Computed values

r²SCAN run on orthorhombic Sc2Mo3O12(100) slab, O termination above O and MoO finished: surface energy per unit area = 0.39 J/m^2
GGA-PBEsol run on Co3 V1(311) slab [Pm-3m], thickness t = 4.2 Å (remark: doubtful: the cells may differ in a second way, such as a distortion that only some of them made, so their differences needn't come from the stated change) finished: surface energy per unit area = 3.37 J/m^2